Calculated properties

| Crystal | Symmetry | Method | Result |
|---|---|---|---|
| SnSiO4 | F-43m | PBE | cell volume V 547.2 Å³; number of atoms in the cell 24 |
| RaYbAgSe3 | Cmcm | r2SCAN+rVV10 | cell volume V (Z = 4) 655.4 Å³ |
| Ti2WS8 | P21/m | r2SCAN+rVV10 | cell volume V (Z = 4) 828.5 Å³; volume per atom 18.83 Å³ |
| K$_2$NiSb$_2$ | Cmmm | r2SCAN | cell volume V 301.5 Å³; number of formula units Z 2 |